When ilmenite-type CuVO3 (space group #148) is calculated with DFT (r2SCAN), the cell volume V (hexagonal axes) is 296.6 Å³ and the number of formula units Z is 6.